Ti3CoNi2 (P-3m1) | r2SCAN | dNN(Ti–Ni) 2.56 Å | dNN(Ti–Co) 2.57 Å
Ru2Rh5Pt5 (C2/m) | r2SCAN | dNN(Ru–Rh) 2.67 Å | dNN(Rh–Pt) 2.68 Å | first-neighbor distance r(Pt–Pt) 2.71 Å | dNN(Ru–Pt) 2.72 Å